Computed values

## SnCuLa3Se7 (P63)
r2SCAN+rVV10 results
field gradient Vzz (La): 8.04 ×10²¹ V/m²
field gradient's asymmetry (La): 0.95
quadrupole coupling size (La): 40.1 MHz
highest NQR line (La): 7.75 MHz
field gradient Vzz (Cu): 6.85 ×10²¹ V/m²
field gradient's asymmetry (Cu): 0.00

## Au<sub>8</sub>GaSi<sub>2</sub> (#12)
DFT-r2SCAN results
field gradient Vzz (Ga): -5.55 ×10²¹ V/m²
field gradient's asymmetry (Ga): 0.68
quadrupole coupling size (Ga): 22.9 MHz
highest NQR line (Ga): 12.3 MHz
field gradient Vzz (Si): -1.36 ×10²¹ V/m²
field gradient's asymmetry (Si): 0.47

## anti-ReO3-type sodium nitride
r2SCAN+rVV10 results
field gradient Vzz (Na): -4.69 ×10²¹ V/m²
field gradient's asymmetry (Na): 0.00
quadrupole coupling size (Na): 11.8 MHz
highest NQR line (Na): 5.90 MHz
field gradient Vzz (N): 0.00 ×10²¹ V/m²

## BaRhZn<sub>4</sub> (#51)
DFT-r2SCAN results
field gradient Vzz (Ba): -3.47 ×10²¹ V/m²
field gradient's asymmetry (Ba): 0.66
quadrupole coupling size (Ba): 19.8 MHz
highest NQR line (Ba): 10.6 MHz
field gradient Vzz (Rh): -6.95 ×10²¹ V/m²
field gradient's asymmetry (Rh): 0.73

## PbGa<sub>2</sub>ZrCl<sub>8</sub> (#10)
r2SCAN+rVV10 results
field gradient Vzz (Zr): -8.31 ×10²¹ V/m²
field gradient's asymmetry (Zr): 0.13
quadrupole coupling size (Zr): 35.3 MHz
highest NQR line (Zr): 10.6 MHz

## Zr4PS5 (C2/m)
DFT-r2SCAN results
field gradient Vzz (P): 0.29 ×10²¹ V/m²
field gradient's asymmetry (P): 0.32

## K2SCl4 (I4/mmm)
r2SCAN+rVV10 results
field gradient Vzz (K): -0.35 ×10²¹ V/m²
field gradient's asymmetry (K): 0.00
quadrupole coupling size (K): 0.512 MHz
highest NQR line (K): 0.256 MHz
field gradient Vzz (S): -49.8 ×10²¹ V/m²
field gradient's asymmetry (S): 0.00

## Al<sub>2</sub>GeTe<sub>4</sub> (#82)
r2SCAN+rVV10 results
field gradient Vzz (Ge): 1.50 ×10²¹ V/m²
field gradient's asymmetry (Ge): 0.00
quadrupole coupling size (Ge): 7.09 MHz
highest NQR line (Ge): 1.18 MHz
field gradient Vzz (Te): -21.2 ×10²¹ V/m²
field gradient's asymmetry (Te): 0.38

## CuBi<sub>2</sub> (#12)
r2SCAN+rVV10 results
field gradient Vzz (Cu): -1.46 ×10²¹ V/m²
field gradient's asymmetry (Cu): 0.31
quadrupole coupling size (Cu): 7.74 MHz
highest NQR line (Cu): 3.93 MHz

## Y<sub>3</sub>Ni<sub>4</sub>Ga<sub>4</sub> (#217)
DFT-r2SCAN results
field gradient Vzz (Ga): -9.45 ×10²¹ V/m²
field gradient's asymmetry (Ga): 0.00
quadrupole coupling size (Ga): 39.1 MHz
highest NQR line (Ga): 19.5 MHz

## ordered Cs<sub>0.5</sub>Na<sub>0.5</sub>GaH<sub>4</sub> (#148)
DFT-r2SCAN results
field gradient Vzz (Cs): 2.70 ×10²¹ V/m²
field gradient's asymmetry (Cs): 0.00
quadrupole coupling size (Cs): 0.224 MHz
highest NQR line (Cs): 0.048 MHz
field gradient Vzz (Na): 0.00 ×10²¹ V/m²
field gradient Vzz (Ga): 0.90 ×10²¹ V/m²

## C<sub>12</sub>H<sub>8</sub>CuIN<sub>4</sub> (#2)
r2SCAN+rVV10 results
field gradient Vzz (Cu): 4.49 ×10²¹ V/m²
field gradient's asymmetry (Cu): 0.96
quadrupole coupling size (Cu): 23.9 MHz
highest NQR line (Cu): 13.6 MHz
field gradient Vzz (I): 30.5 ×10²¹ V/m²
field gradient's asymmetry (I): 0.40

## Al<sub>4</sub>SnSe<sub>7</sub> (#7)
r2SCAN+rVV10 results
field gradient Vzz (Sn): -12.9 ×10²¹ V/m²
field gradient's asymmetry (Sn): 0.49

## YMgScSe<sub>4</sub> (#74)
r2SCAN+rVV10 results
field gradient Vzz (Y): 0.92 ×10²¹ V/m²
field gradient's asymmetry (Y): 0.51
field gradient Vzz (Mg): 0.167 ×10²¹ V/m²
field gradient's asymmetry (Mg): 0.59
quadrupole coupling size (Mg): 0.804 MHz
highest NQR line (Mg): 0.228 MHz

## Y<sub>2</sub>AuAl<sub>6</sub>Si<sub>4</sub> (#166)
DFT-r2SCAN results
field gradient Vzz (Y): -0.10 ×10²¹ V/m²
field gradient's asymmetry (Y): 0.00

## MgIrGa2 (P21/c)
DFT-r2SCAN results
field gradient Vzz (Mg): -1.40 ×10²¹ V/m²
field gradient's asymmetry (Mg): 0.23
quadrupole coupling size (Mg): 6.72 MHz
highest NQR line (Mg): 2.00 MHz

## Sr<sub>2</sub>CeSnO<sub>6</sub> (#14)
DFT-r2SCAN results
field gradient Vzz (Sr): -4.92 ×10²¹ V/m²
field gradient's asymmetry (Sr): 0.22
quadrupole coupling size (Sr): 36.3 MHz
highest NQR line (Sr): 6.03 MHz
field gradient Vzz (Ce): 3.02 ×10²¹ V/m²
field gradient's asymmetry (Ce): 0.28

## Rb2Hg2PdCl8 (C2/m)
r2SCAN+rVV10 results
field gradient Vzz (Rb): -2.57 ×10²¹ V/m²
field gradient's asymmetry (Rb): 0.26
quadrupole coupling size (Rb): 8.30 MHz
highest NQR line (Rb): 4.19 MHz

## Ba2Pt3Si5 (Ibam)
DFT-r2SCAN results
field gradient Vzz (Ba): 3.99 ×10²¹ V/m²
field gradient's asymmetry (Ba): 0.65
quadrupole coupling size (Ba): 22.7 MHz
highest NQR line (Ba): 12.2 MHz

## SrIrPdGaSn (#129)
DFT-r2SCAN results
field gradient Vzz (Sr): 0.06 ×10²¹ V/m²
field gradient's asymmetry (Sr): 0.00
field gradient Vzz (Pd): -3.02 ×10²¹ V/m²
field gradient's asymmetry (Pd): 0.00

## Tl<sub>2</sub>PbNpS<sub>4</sub> (#10)
r2SCAN+rVV10 results
field gradient Vzz (Pb): 4.64 ×10²¹ V/m²
field gradient's asymmetry (Pb): 0.09

## Fr<sub>2</sub>EuAgF<sub>6</sub> (#225)
DFT-r2SCAN results
field gradient Vzz (Fr): -0.01 ×10²¹ V/m²
field gradient's asymmetry (Fr): 0.30
field gradient Vzz (Ag): -0.63 ×10²¹ V/m²
field gradient's asymmetry (Ag): 0.10
field gradient Vzz (F): 3.30 ×10²¹ V/m²
field gradient's asymmetry (F): 0.06

## Y<sub>3</sub>AgIn<sub>2</sub> (#123)
DFT-r2SCAN results
field gradient Vzz (Ag): 3.83 ×10²¹ V/m²
field gradient's asymmetry (Ag): 0.00
field gradient Vzz (In): -8.72 ×10²¹ V/m²
field gradient's asymmetry (In): 0.00
quadrupole coupling size (In): 163 MHz
highest NQR line (In): 27.1 MHz

## GaMnCu2Te4 (I-42m)
r2SCAN+rVV10 results
field gradient Vzz (Cu): -0.20 ×10²¹ V/m²
field gradient's asymmetry (Cu): 0.00
quadrupole coupling size (Cu): 1.05 MHz
highest NQR line (Cu): 0.523 MHz
field gradient Vzz (Mn): 0.72 ×10²¹ V/m²
field gradient's asymmetry (Mn): 0.00